Calculated properties

BaWTeO$_5$F$_2$ [P2$_1$/c, No. 14], O vacancy, at (0.29, 0.51, 0.41) on a 4e lattice site
functional: r2SCAN with HSE06 band edges
remark: further charges may be stable
E(2+/0) - E$_{VBM}$: 2.56 eV
E$_{CBM}$ - E(2+/0): 1.97 eV